DFT results

Compound	Space group	Method	Result
CoNiB2	Pmn2_1	DFT (r2SCAN)	unit cell volume (8 atoms) 62.00 Å³; volume per atom 7.750 Å³
CuAl3	Cmmm	DFT (PBEsol)	unit cell volume 118.3 Å³; number of formula units Z 2; volume per atom 14.79 Å³
hessite (silver telluride)	-	r2SCAN+rVV10	volume of the conventional unit cell 270.7 Å³; number of formula units Z 4
NaCl-type molybdenum mononitride	-	PET-OMAD-S (machine-learned potential)	cell volume V (Z = 4) 79.17 Å³
Cr2(PO4)3	R-3c	r2SCAN+U	unit cell volume (hexagonal axes, 102 atoms) 1278 Å³
Bi3SbSe2Te4	Cm	DFT (PBEsol)	cell volume (Z = 2) 628.2 Å³
BaMgHfZrO6	I-4	MACE-MPA-0 (machine-learned potential)	cell volume V 272.6 Å³; number of formula units Z 2
zirconium titanate	I-4m2	DFT (LDA)	volume of the conventional unit cell 150.3 Å³; number of atoms in the cell 12; volume per atom 12.53 Å³
Li5Ag	P-62m	HISS+SOC	unit cell volume (Z = 1) 111.0 Å³
Al5Ga3P4As4	Cm	r2SCAN+D4	cell volume (32 atoms) 700.7 Å³
CoAlO3	C2/m	DFT (r2SCAN)	unit cell volume (Z = 4) 185.8 Å³
LiNbRhAl	P4/nmm	DFT (r2SCAN)	volume of the conventional unit cell 126.2 Å³; number of formula units Z 2